| Crystal | Space group | Theory | Remark | Spin moment at the Cu site [μB] | Spin moment at the Fe site [μB] |
|---|---|---|---|---|---|
| inverse spinel copper(II) ferrite | Imma, No. 74 | PBE+D3 | D3 may have made this false | 0.47 | 3.45 |